First-principles data

| Formula | Symmetry | System | Method | Remark | Result |
|---|---|---|---|---|---|
| Ba2Mn2O5 (barium manganese oxide) | Pbam | - | r2SCAN+U and HSE06 | - | static permittivity 16 |
| Ca2CuZn2Sb3 (calcium copper zinc antimonide) | P6_3/mmc | - | r2SCAN+rVV10 | - | field gradient Vzz (Ca) 0.04 ×10²¹ V/m²; field gradient's asymmetry (Ca) 0.00; quadrupole coupling size (Ca) 0.042 MHz; highest NQR line (Ca) 0.009 MHz; field gradient Vzz (Cu) 6.71 ×10²¹ V/m²; field gradient's asymmetry (Cu) 0.00 |
| ZrSnSe4 (zirconium tin selenide) | Imm2 | temperature: 600, bands: hse06, carriers: holes, doping: 19 | r2SCAN's bands fitted to HSE06's (with spin-orbit coupling) | - | band gap of the bands used, in HSE06 with spin-orbit coupling 1.23 eV |
| NaZr2In3 | P4/mmm | - | r2SCAN+rVV10 | - | calculated band gap 0.0 eV |
| P2Se6Sr2 | P2_1/c | - | an estimate of Ce³⁺'s light (r2SCAN+U ΔSCF and a learned potential's force constants, scaled to measurement) | - | estimated energy of Ce³⁺'s 5d-4f emission 2.63 eV |
| Ti6NbIr5 intermetallic | Immm | Mössbauer hyperfine parameters of 193Ir | DFT (r2SCAN) | - | mean isomer shift against Ir metal 1.39 mm/s |
| B4Co3O12Pa | C2 | - | r2SCAN+U shifted to the HSE06 gap | - | calculated onset above band gap 0.01 eV; onset of direct absorption at 10 per μm 2.94 eV; direct absorption at 589 nm 6.0 per μm; efficiency of an ideal solar cell 0.5 μm thick by direct absorption 22.2 % |
| Ag2Te2Se | P-1 | - | r2SCAN+rVV10 | - | elastic constant (C44) 20.4 GPa; elastic constant (C55) 12.7 GPa; elastic constant (C66) 18.6 GPa; elastic constant (C14) -2.8 GPa; elastic constant (C15) -3.9 GPa; elastic constant (C16) 3.9 GPa |
| LaNi2Si2N | I4/mmm | - | DFT (r2SCAN) | - | states at the Fermi level per eV per atom of its element (La 5d) 0.58; states at the Fermi level per eV per atom of its element (La 4f) 0.16; states at the Fermi level per eV per atom of its element (Ni 3d) 0.59; states at the Fermi level per eV per atom of its element (Si 3p) 0.29; states at the Fermi level per eV per atom of its element (N 2p) 0.15 |
| GeTe3Tl2 | Pnma | - | r2SCAN+rVV10 | - | field gradient Vzz (Ge) 3.49 ×10²¹ V/m²; field gradient's asymmetry (Ge) 0.45; quadrupole coupling size (Ge) 16.5 MHz; highest NQR line (Ge) 2.71 MHz |
| InBiTe | Pnma | - | PET-OMat-S (machine-learned potential) | doubtful: it relaxed to a cell whose proportions differ from the given one's by over 8% | volume 37 Å³ per atom |
| AgO4PZn | P2_1/c | n-type conduction | r2SCAN + spin-orbit coupling | - | Seebeck coefficient at 900 K (doping 1e+18 per cm³) -544 μV/K; Seebeck coefficient at 900 K (doping 1e+19 per cm³) -348 μV/K; Seebeck coefficient at 900 K (doping 1e+20 per cm³) -165 μV/K |
| Co3Ni intermetallic | P6_3/mmc | - | DFT (r2SCAN) | - | energy of formation 0.0 eV per atom |
| AgCuIrF6 (silver copper iridium fluoride) | P4_2nm | - | DFT (r2SCAN) | - | field gradient's asymmetry (Ag) 0.71; field gradient Vzz (Cu) 17.9 ×10²¹ V/m²; field gradient's asymmetry (Cu) 0.16; quadrupole coupling size (Cu) 95.2 MHz; highest NQR line (Cu) 47.8 MHz |
| Y2CuGe2O8 | Cm | - | DFT (r2SCAN) | - | bulk over shear modulus 2.93; longitudinal sound speed 5.28 km/s; transverse sound speed 2.56 km/s; mean sound speed 2.87 km/s; Debye temperature 375 K; minimum lattice thermal conductivity 1.1 W/(m K) |
| ScTiFe4Ge2 | P4/mmm | - | DFT (r2SCAN) | - | calculated band gap 0.0 eV |
| SrPd4Zn2Al intermetallic | R-3m | - | DFT (r2SCAN) | - | colour CIELAB (L*) 81; colour CIELAB (a*) 2; colour CIELAB (b*) 10; colour CIELAB (C*) 10 |
| Rb2AgAsS4 | P-1 | - | r2SCAN+rVV10 | - | bulk over shear modulus 2.28; longitudinal sound speed 3.04 km/s; transverse sound speed 1.60 km/s; mean sound speed 1.79 km/s; Debye temperature 176 K; minimum lattice thermal conductivity 0.38 W/(m K) |
| Sc3Ag3VS8 (scandium silver vanadium sulfide) | R-3m | lattice fixed to that of Sc3Ag3VSe8 | DFT-PBEsol | - | net moment 0.1 μB per atom |
| GaAl5N3P3 | P3m1 | - | hybrid DFT (HSE06) | - | calculated band gap 0.2 eV |
| S2Te4Zr3 | C2/m | temperature: 300 | r2SCAN+rVV10 | - | share of the heat-carrying phonons' scattering that is by four-phonon collisions at 300 K by the Boltzmann equation in r2SCAN 6.0 %; free path beyond which half of the heat is carried at 300 K by the Boltzmann equation in r2SCAN 48.3 nm |
| Ag2O4SiZn | I-4 | - | HSE06 with spin-orbit coupling where it matters | - | mean electron mass 0.37 electron masses |
| Hf2Ti7VN10 (hafnium titanium vanadium nitride) | Pm | nonmagnetic calculation | DFT (r2SCAN) | - | volume 10 Å³ per atom |
| C36 Laves phase Cr2Ti | - | - | DFT (r2SCAN) | - | electrons per atom (filled shells, Ti 3d) 2.8; band centre from the Fermi level (filled shells, Ti 3d) -1.39 eV; electrons per atom (filled shells, Cr 3d) 5.2; band centre from the Fermi level (filled shells, Cr 3d) -1.77 eV |
| Ca2O5Te | C2/c | for T = 300 K | DFT (r2SCAN) | - | lattice thermal conductivity 4.4 W/(m K); isotopically pure lattice thermal conductivity 4.4 W/(m K); lattice thermal conductivity in 100 nm grains 3.3 W/(m K); lattice thermal diffusivity 1.8 mm²/s; isochoric heat capacity 2.47 MJ/(m³ K); heat capacity weighted anharmonic linewidth percent of frequency 2.3 |
| Sr2CaPd8Pt intermetallic | R-3m | - | DFT (r2SCAN) | - | shear modulus 40.3 GPa; Young's modulus 108 GPa; Poisson ratio 0.34; density 9.19 g/cm³; hydrostatic bulk modulus 113 GPa; universal anisotropy index 0.19 |
| Cs3FeS3 (cesium iron sulfide) | Cmce | - | r2SCAN+rVV10 shifted to the HSE06 gap | - | refractive index at long wavelengths 2.02; electronic permittivity 4.08; refractive index at 589 nm 2.14; birefringence at long wavelengths 0.094; birefringence at 589 nm 0.134; Abbe number 8.6 |
| Ru5Ir2Ni | R-3m | on the lattice of Ru5Co2Ni | PBEsol+DMFT | - | largest lasting moment of a d shell in the paramagnet 0.264 μB; largest instantaneous moment of a d shell 1.579 μB; mass enhancement of the quasiparticles 1.266 |
| C7H6CuIN4 | P-1 | - | r2SCAN+rVV10 | - | electrons per atom (filled shells, H 1s) 0.6; band centre from the valence band top (filled shells, H 1s) -7.61 eV; electrons per atom (filled shells, I 5p) 5.6; band centre from the valence band top (filled shells, I 5p) -2.27 eV |
| Br3Cl3N2Y4 | Cm | - | DFT (r2SCAN) | - | hole mass (harmonic mean over directions) 2.734 m_e; highest zone-centre vibration of the computed cell 599.4 cm⁻¹; energy of mixing from Y2NCl3 and Y2NBr3 in the C2/m structure 0.337 meV/atom |
| Y2Ti4Al3N3 (yttrium titanium aluminum nitride) | C2/c | - | DFT (r2SCAN) | - | states at the Fermi level 0.50 per eV per atom |
| NaLaTl2I6 (sodium lanthanum thallium iodide) | R3 | - | DFT-PBEsol | - | elastic Debye temperature 77.21 K |